{"formula": "Mg2Pd2Pt3", "sg": "C2/m", "xc": "r2SCAN", "free-carrier plasma energy without interband screening [eV]": 3.28, "lowest bare plasma energy over all polarisations [eV]": 3.07, "plasmonic FOM (−Re ε/Im ε) at 633 nm": 0.35, "absorptance averaged over the solar spectrum in the opaque limit [%]": 36, "visible light transmission (VLT) through a 10 nm film [%]": 21, "spectral width of the hyperbolic regime [eV]": 0.00}
{"formula": "LaOTl", "sg": "P4/nmm, No. 129", "xc": "r2SCAN", "free-carrier plasma energy without interband screening [eV]": 3.50, "lowest bare plasma energy over all polarisations [eV]": 1.47, "lowest plasmon energy [eV]": 12.57, "absorptance averaged over the solar spectrum in the opaque limit [%]": 47, "spectral width of the hyperbolic regime [eV]": 0.27}
{"formula": "Mg2PtRh", "sg": "P4/mmm, No. 123", "xc": "r2SCAN", "free-carrier plasma energy without interband screening [eV]": 6.02, "lowest bare plasma energy over all polarisations [eV]": 5.91, "lowest plasmon energy [eV]": 15.42, "plasmonic FOM (−Re ε/Im ε) at 633 nm": 0.62, "absorptance averaged over the solar spectrum in the opaque limit [%]": 33, "visible light transmission (VLT) through a 10 nm film [%]": 29}
{"formula": "GdPt", "sg": "Pnma, No. 62", "xc": "r2SCAN", "free-carrier plasma energy without interband screening [eV]": 3.72, "lowest bare plasma energy over all polarisations [eV]": 3.37, "lowest plasmon energy [eV]": 12.52, "absorptance averaged over the solar spectrum in the opaque limit [%]": 47, "visible light transmission (VLT) through a 10 nm film [%]": 30, "spectral width of the hyperbolic regime [eV]": 0.00}
{"formula": "CoTa2", "sg": "I4/mcm, No. 140", "xc": "r2SCAN", "free-carrier plasma energy without interband screening [eV]": 3.63, "lowest bare plasma energy over all polarisations [eV]": 3.52, "lowest plasmon energy [eV]": 20.73, "plasmonic FOM (−Re ε/Im ε) at 633 nm": 0.05, "absorptance averaged over the solar spectrum in the opaque limit [%]": 38, "visible light transmission (VLT) through a 10 nm film [%]": 17}
{"formula": "BaIn2Sn2", "sg": "I4/mmm, No. 139", "xc": "r2SCAN", "free-carrier plasma energy without interband screening [eV]": 5.75, "lowest bare plasma energy over all polarisations [eV]": 2.10, "lowest plasmon energy [eV]": 10.65, "absorptance averaged over the solar spectrum in the opaque limit [%]": 38, "visible light transmission (VLT) through a 10 nm film [%]": 19, "spectral width of the hyperbolic regime [eV]": 0.72}
{"formula": "YRuGe", "sg": "I4/mmm", "xc": "r2SCAN", "free-carrier plasma energy without interband screening [eV]": 2.80, "lowest bare plasma energy over all polarisations [eV]": 1.68, "lowest plasmon energy [eV]": 14.76, "absorptance averaged over the solar spectrum in the opaque limit [%]": 48, "visible light transmission (VLT) through a 10 nm film [%]": 18, "spectral width of the hyperbolic regime [eV]": 0.00}
{"formula": "B2CIr2La", "sg": "I4/mmm, No. 139", "xc": "r2SCAN", "free-carrier plasma energy without interband screening [eV]": 4.79, "lowest bare plasma energy over all polarisations [eV]": 3.67, "lowest plasmon energy [eV]": 15.78, "absorptance averaged over the solar spectrum in the opaque limit [%]": 46, "visible light transmission (VLT) through a 10 nm film [%]": 29, "spectral width of the hyperbolic regime [eV]": 0.00}
{"formula": "AlPdSm", "sg": "Pnma, No. 62", "xc": "r2SCAN", "free-carrier plasma energy without interband screening [eV]": 3.19, "lowest bare plasma energy over all polarisations [eV]": 2.66, "lowest plasmon energy [eV]": 13.92, "plasmonic FOM (−Re ε/Im ε) at 633 nm": 0.20, "absorptance averaged over the solar spectrum in the opaque limit [%]": 41, "visible light transmission (VLT) through a 10 nm film [%]": 25}
{"formula": "Ag4CuGa4", "sg": "I4/mmm, No. 139", "xc": "r2SCAN", "free-carrier plasma energy without interband screening [eV]": 7.12, "lowest bare plasma energy over all polarisations [eV]": 6.42, "lowest plasmon energy [eV]": 10.77, "plasmonic FOM (−Re ε/Im ε) at 633 nm": 1.1, "absorptance averaged over the solar spectrum in the opaque limit [%]": 21, "visible light transmission (VLT) through a 10 nm film [%]": 17}
{"formula": "Au4SnSr", "sg": "C2/m, No. 12", "xc": "r2SCAN", "free-carrier plasma energy without interband screening [eV]": 3.79, "lowest bare plasma energy over all polarisations [eV]": 3.71, "lowest plasmon energy [eV]": 10.03, "plasmonic FOM (−Re ε/Im ε) at 633 nm": 0.68, "absorptance averaged over the solar spectrum in the opaque limit [%]": 33, "visible light transmission (VLT) through a 10 nm film [%]": 31}
{"formula": "Ca2GaIn3Pt2", "sg": "Cm, No. 8", "xc": "r2SCAN", "free-carrier plasma energy without interband screening [eV]": 4.77, "lowest bare plasma energy over all polarisations [eV]": 3.93, "lowest plasmon energy [eV]": 12.47, "plasmonic FOM (−Re ε/Im ε) at 633 nm": 0.17, "absorptance averaged over the solar spectrum in the opaque limit [%]": 41, "visible light transmission (VLT) through a 10 nm film [%]": 29}
{"formula": "AsNiOSi", "sg": "P4/nmm, No. 129", "xc": "r2SCAN", "free-carrier plasma energy without interband screening [eV]": 3.89, "lowest bare plasma energy over all polarisations [eV]": 1.97, "lowest plasmon energy [eV]": 15.90, "absorptance averaged over the solar spectrum in the opaque limit [%]": 49, "visible light transmission (VLT) through a 10 nm film [%]": 27, "spectral width of the hyperbolic regime [eV]": 0.17}
{"formula": "B2Cr2Si", "sg": "Cmmm, No. 65", "xc": "r2SCAN", "free-carrier plasma energy without interband screening [eV]": 3.13, "lowest bare plasma energy over all polarisations [eV]": 2.39, "absorptance averaged over the solar spectrum in the opaque limit [%]": 47, "visible light transmission (VLT) through a 10 nm film [%]": 15, "spectral width of the hyperbolic regime [eV]": 0.00, "average interband ε₂ between 800 and 2500 nm": 20}
{"formula": "Fe4Zn5", "sg": "I4/mmm, No. 139", "xc": "r2SCAN", "free-carrier plasma energy without interband screening [eV]": 6.54, "lowest bare plasma energy over all polarisations [eV]": 6.32, "lowest plasmon energy [eV]": 14.29, "plasmonic FOM (−Re ε/Im ε) at 633 nm": 0.30, "absorptance averaged over the solar spectrum in the opaque limit [%]": 35, "visible light transmission (VLT) through a 10 nm film [%]": 28}
{"formula": "Ag6LaMg6", "sg": "Immm, No. 71", "xc": "r2SCAN", "free-carrier plasma energy without interband screening [eV]": 4.02, "lowest plasmon energy [eV]": 9.06, "plasmonic FOM (−Re ε/Im ε) at 633 nm": 1.6, "absorptance averaged over the solar spectrum in the opaque limit [%]": 22, "visible light transmission (VLT) through a 10 nm film [%]": 37, "spectral width of the hyperbolic regime [eV]": 0.00}
{"formula": "Pd4Pt5Zn2", "sg": "C2/m, No. 12", "xc": "r2SCAN", "free-carrier plasma energy without interband screening [eV]": 4.26, "lowest bare plasma energy over all polarisations [eV]": 3.19, "plasmonic FOM (−Re ε/Im ε) at 633 nm": 0.70, "absorptance averaged over the solar spectrum in the opaque limit [%]": 28, "visible light transmission (VLT) through a 10 nm film [%]": 22, "spectral width of the hyperbolic regime [eV]": 0.00}
{"formula": "CoCu2Al3", "sg": "P4/mmm", "xc": "r2SCAN", "free-carrier plasma energy without interband screening [eV]": 6.01, "lowest bare plasma energy over all polarisations [eV]": 5.13, "lowest plasmon energy [eV]": 17.43, "plasmonic FOM (−Re ε/Im ε) at 633 nm": 0.06, "absorptance averaged over the solar spectrum in the opaque limit [%]": 39, "visible light transmission (VLT) through a 10 nm film [%]": 19}
{"formula": "GaTa3", "sg": "Cmcm, No. 63", "xc": "r2SCAN", "free-carrier plasma energy without interband screening [eV]": 2.82, "lowest bare plasma energy over all polarisations [eV]": 2.53, "lowest plasmon energy [eV]": 21.11, "absorptance averaged over the solar spectrum in the opaque limit [%]": 42, "visible light transmission (VLT) through a 10 nm film [%]": 19, "spectral width of the hyperbolic regime [eV]": 0.00}
{"formula": "Ni3SiTa2 Laves phase", "xc": "r2SCAN", "free-carrier plasma energy without interband screening [eV]": 3.42, "lowest bare plasma energy over all polarisations [eV]": 2.82, "lowest plasmon energy [eV]": 21.59, "plasmonic FOM (−Re ε/Im ε) at 633 nm": 0.02, "absorptance averaged over the solar spectrum in the opaque limit [%]": 41, "visible light transmission (VLT) through a 10 nm film [%]": 22}
{"formula": "Zr2Rh5Ga", "sg": "Pbam", "xc": "r2SCAN", "free-carrier plasma energy without interband screening [eV]": 3.29, "lowest bare plasma energy over all polarisations [eV]": 2.83, "lowest plasmon energy [eV]": 12.71, "absorptance averaged over the solar spectrum in the opaque limit [%]": 45, "visible light transmission (VLT) through a 10 nm film [%]": 15, "spectral width of the hyperbolic regime [eV]": 0.00}
{"formula": "Al3La2Pt", "sg": "P63/mmc, No. 194", "xc": "r2SCAN", "free-carrier plasma energy without interband screening [eV]": 3.44, "lowest bare plasma energy over all polarisations [eV]": 3.09, "lowest plasmon energy [eV]": 12.75, "absorptance averaged over the solar spectrum in the opaque limit [%]": 41, "visible light transmission (VLT) through a 10 nm film [%]": 18, "spectral width of the hyperbolic regime [eV]": 0.00}
{"formula": "Bi2Pd3S2", "sg": "C2/m, No. 12", "xc": "r2SCAN", "free-carrier plasma energy without interband screening [eV]": 3.59, "lowest bare plasma energy over all polarisations [eV]": 2.83, "lowest plasmon energy [eV]": 18.37, "absorptance averaged over the solar spectrum in the opaque limit [%]": 46, "visible light transmission (VLT) through a 10 nm film [%]": 27, "spectral width of the hyperbolic regime [eV]": 0.00}
{"formula": "Rh6TiW", "sg": "P4/mmm, No. 123", "xc": "r2SCAN", "free-carrier plasma energy without interband screening [eV]": 5.52, "lowest plasmon energy [eV]": 9.65, "absorptance averaged over the solar spectrum in the opaque limit [%]": 33, "visible light transmission (VLT) through a 10 nm film [%]": 7, "spectral width of the hyperbolic regime [eV]": 0.00, "average interband ε₂ between 800 and 2500 nm": 41}
{"formula": "Heusler Cu2MnSn", "xc": "r2SCAN", "free-carrier plasma energy without interband screening [eV]": 6.40, "lowest plasmon energy [eV]": 13.71, "plasmonic FOM (−Re ε/Im ε) at 633 nm": 0.03, "absorptance averaged over the solar spectrum in the opaque limit [%]": 40, "visible light transmission (VLT) through a 10 nm film [%]": 21, "average interband ε₂ between 800 and 2500 nm": 11}
{"formula": "AlIn3Pd12", "sg": "P4/mmm, No. 123", "xc": "r2SCAN", "free-carrier plasma energy without interband screening [eV]": 4.96, "lowest bare plasma energy over all polarisations [eV]": 4.74, "plasmonic FOM (−Re ε/Im ε) at 633 nm": 0.31, "absorptance averaged over the solar spectrum in the opaque limit [%]": 36, "visible light transmission (VLT) through a 10 nm film [%]": 19, "spectral width of the hyperbolic regime [eV]": 0.00}
{"formula": "Ru7W", "sg": "P-6m2, No. 187", "xc": "r2SCAN", "free-carrier plasma energy without interband screening [eV]": 5.96, "lowest bare plasma energy over all polarisations [eV]": 5.72, "lowest plasmon energy [eV]": 10.91, "plasmonic FOM (−Re ε/Im ε) at 633 nm": 0.02, "absorptance averaged over the solar spectrum in the opaque limit [%]": 30, "visible light transmission (VLT) through a 10 nm film [%]": 7}
{"formula": "As2BaRh", "sg": "Cmcm, No. 63", "xc": "r2SCAN", "free-carrier plasma energy without interband screening [eV]": 3.61, "lowest bare plasma energy over all polarisations [eV]": 2.76, "lowest plasmon energy [eV]": 12.53, "absorptance averaged over the solar spectrum in the opaque limit [%]": 48, "visible light transmission (VLT) through a 10 nm film [%]": 32, "spectral width of the hyperbolic regime [eV]": 0.00}
{"formula": "Al2InSc3", "sg": "P4/mmm, No. 123", "xc": "r2SCAN", "free-carrier plasma energy without interband screening [eV]": 3.32, "lowest bare plasma energy over all polarisations [eV]": 2.09, "lowest plasmon energy [eV]": 13.78, "absorptance averaged over the solar spectrum in the opaque limit [%]": 45, "visible light transmission (VLT) through a 10 nm film [%]": 28, "spectral width of the hyperbolic regime [eV]": 0.00}
{"formula": "BLa2Rh6", "sg": "Fm-3m, No. 225", "xc": "r2SCAN", "free-carrier plasma energy without interband screening [eV]": 5.40, "lowest plasmon energy [eV]": 11.99, "plasmonic FOM (−Re ε/Im ε) at 633 nm": 0.03, "absorptance averaged over the solar spectrum in the opaque limit [%]": 41, "visible light transmission (VLT) through a 10 nm film [%]": 27, "average interband ε₂ between 800 and 2500 nm": 30}
{"formula": "GeS3Y4", "sg": "R-3m, No. 166", "xc": "r2SCAN", "free-carrier plasma energy without interband screening [eV]": 3.58, "lowest bare plasma energy over all polarisations [eV]": 2.74, "lowest plasmon energy [eV]": 17.11, "plasmonic FOM (−Re ε/Im ε) at 633 nm": 0.13, "absorptance averaged over the solar spectrum in the opaque limit [%]": 50, "visible light transmission (VLT) through a 10 nm film [%]": 55}
{"formula": "LaPd2Si", "sg": "Pnma", "xc": "r2SCAN", "free-carrier plasma energy without interband screening [eV]": 2.34, "lowest bare plasma energy over all polarisations [eV]": 1.65, "lowest plasmon energy [eV]": 13.26, "absorptance averaged over the solar spectrum in the opaque limit [%]": 47, "visible light transmission (VLT) through a 10 nm film [%]": 27, "spectral width of the hyperbolic regime [eV]": 0.00}